Simulation summary

Compound, Space group, Theory, Result
V13Ni3, No. 123, GGA-PBEsol, cell volume (Z = 1) 198.2 Å³
NbMnRh6, No. 123, r²SCAN, volume of the unit cell 113.1 Å³; number of atoms in the cell 8
CsErTe2, R-3m, GGA-PBEsol, "volume of the unit cell (hexagonal axes, Z = 3) 455.6 Å³"
SiNI, No. 29, r2SCAN+D4, cell volume (12 atoms) 254.4 Å³; volume per atom 21.20 Å³
CaNiSi2, No. 12, GGA-PBEsol, unit cell volume 136.1 Å³; number of atoms in the cell 8; volume per atom 17.01 Å³
Ge10SnSi3C2, Cm, PET-MAD-S 1.6 (machine-learned potential), unit-cell volume 629.0 Å³; number of formula units Z 2
Nb3Ru2CuSn3, No. 44, r²SCAN, volume of the conventional unit cell (Z = 2) 348.3 Å³
ScGaAl2N4, P3m1, rSCAN, unit cell volume 93.27 Å³; number of formula units Z 1; volume per atom 11.66 Å³
CdHgZnS3, No. 4, SevenNet-0 (machine-learned potential), volume of the unit cell 292.7 Å³; number of formula units Z 2
MnFeCo2, No. 35, PET-OMat-S (machine-learned potential), volume of the conventional unit cell 180.7 Å³; number of formula units Z 4
In3GaAs4, No. 25, GGA-PBEsol, unit-cell volume 213.9 Å³; number of atoms in the cell 8
Nb6AlSn, No. 200, r²SCAN, unit cell volume (Z = 1) 144.3 Å³
YInGaP3, C2/m, GGA-PBEsol, cell volume V 478.1 Å³; number of formula units Z 4
Ca4HfN4, No. 2, r²SCAN, cell volume 301.7 Å³; number of atoms in the cell 18
orthorhombic barium dichloride, -, PET-OMAD-S+D3(BJ) (machine-learned potential), unit cell volume (Z = 4) 326.8 Å³; volume per atom 27.23 Å³
SnSiC2, No. 115, optB88-vdW, volume of the unit cell 54.02 Å³; number of atoms in the cell 4; volume per atom 13.50 Å³